First-principles data

According to r2SCAN, Mg4CoCu3 (space group P4/mmm, tetragonal) has a bulk modulus of 75 GPa. According to HSE06, BiSe2 (space group C2/m, monoclinic) has an electronic permittivity of 11.5, a refractive index of 3.39, a birefringence of 0.666, a reflectance below the gap of 0.296 and an electronic polarisability of 16.4 Å³ per formula unit. At the r2SCAN level, Hf2Fe3Ir (space group R-3m, rhombohedral) shows a states at the Fermi level per eV per atom of its element (Hf 5d) of 0.48, a states at the Fermi level per eV per atom of its element (Fe 3d) of 0.51 and a states at the Fermi level per eV per atom of its element (Ir 5d) of 0.26. According to r2SCAN, Li2PdF6 (space group P4_2/mnm, tetragonal) (at 300 kelvin) has a lattice thermal conductivity (a) of 3.3 W/(m K), a lattice thermal conductivity (b) of 3.3 W/(m K) and a lattice thermal conductivity (c) of 3.1 W/(m K).